Calculated properties

ZnHfRuO6 in Pna21; DFT-r2SCAN; unit cell volume 455.4 Å³; number of atoms in the cell 36
Ga2S3 in No. 109; DFT-PBEsol; unit-cell volume (Z = 4) 480.3 Å³
Ba2MnTaO6 in No. 15; r²SCAN+U; unit cell volume (Z = 4) 537.2 Å³; volume per atom 13.43 Å³
LiNbSe2 in P63/mmc; HSE06+D3; volume of the unit cell (8 atoms) 133.5 Å³
V2Ni21B6 in No. 225; DFT-PBE; conventional cell volume 1133 Å³; number of atoms in the cell 116; volume per atom 9.770 Å³
MgAl2Nb6C3 in No. 9; DFT-PBEsol; unit cell volume (Z = 4) 705.1 Å³; volume per atom 14.69 Å³
Ti3Ni3AlSi2 in No. 189; DFT-r2SCAN; volume of the conventional unit cell 119.6 Å³; number of atoms in the cell 9; volume per atom 13.29 Å³
RuClF4 in No. 12; r²SCAN+rVV10; unit cell volume 371.3 Å³; number of atoms in the cell 24; volume per atom 15.47 Å³
Ca2PdPt in No. 225; PET-OMat-S (machine-learned potential); unit-cell volume (Z = 4) 346.5 Å³
ErPt2 in Fd-3m; revTPSS; volume of the conventional unit cell 432.2 Å³; number of formula units Z 8
CsZnAlS3 in No. 38; DFT-PBEsol; cell volume V (48 atoms) 1155 Å³
Zn2MgCdS3Se in No. 6; DFT-HSE06; unit cell volume 181.4 Å³; number of formula units Z 1